Simulation summary

- ScInAlN3 in #8: DFT (PBEsol) unit-cell volume (Z = 4) 260.3 Å³